Calculated properties

Calculations on Ag2HgGeTe2S2 in Fmm2, #42 with HSE06 + SOC yield a undoped Seebeck coefficient (300 K) of -432 μV/K, a undoped Seebeck coefficient (600 K) of -205 μV/K and a undoped Seebeck coefficient (900 K) of -140 μV/K.